Simulation summary

| compound | space group | system | theory | result |
|---|---|---|---|---|
| LaPtGa3 | I4mm | (100) surface, 10.8 Å thick | DFT-r2SCAN | density of states within about 0.2 eV of the Fermi level 0.537 states/eV per atom |
| Ti2V3Pd | R-3m | - | AM05 | density of states within about 0.2 eV of the Fermi level 0.876 states/eV per atom |
| Co2Pd2Cu3 | Imm2 | +1% axial strain in the [100] direction | DFT-HSE06 | density of states within about 0.2 eV of the Fermi level 0.286 states/eV per atom; spin polarisation near the Fermi level -30.63 %; largest spin moment on one atom 2.415 μB |
| Rb4NbO4 | C2/m | - | DFT-r2SCAN | density of states within about 0.2 eV of the Fermi level 0.568 states/eV per atom |